First-principles data

YCu2Zn3 (P6/mmm); DFT-HSE06; unit cell volume: 97.36 Å³; number of atoms in the cell: 6; volume per atom: 16.23 Å³
CaS (P6$_{3}$/mmc, #194); DFT-r2SCAN; volume of the conventional unit cell: 554.9 Å³; number of formula units Z: 12